| compound | space group | case | functional | remark | result |
|---|---|---|---|---|---|
| ZnIn2TeSe3 | P1 | N_{Se} center, Wyckoff position 1a (0.39, 0.92, 0.26) | r²SCAN+rVV10 with HSE06 band edges | further charges may be stable | (0/-1) CTL above the VBM 0.61 eV; (0/-1) CTL below the CBM 1.05 eV |
| BaCu2GeS4 | P3121 | Ba on Cu's site | r²SCAN with HSE06 band edges | further charges may be stable | ZPL (h⁺ capture at q = -1) 1.71 eV; lattice reorganization energy λ (h⁺ capture, initial q = -1) 0.49 eV; mean energy of the phonons coupled to hole capture by a centre of charge -1 21 meV; lower limit on the Huang–Rhys factor for hole capture by a center of charge -1 23.6; classical energy barrier for hole capture by multiphonon emission at charge -1 0.76 eV; luminescence peak if a centre of charge -1 captures a hole radiatively 1.22 eV |
| Cu2MnGaS4 | I-42m | - | r²SCAN | - | magnetic moment 0.50 μB/atom |
| VNbO4 | C2/m | (001) surface, 12.5 Å film | HISS | - | largest local spin magnetic moment μ_spin 1.627 Bohr magnetons |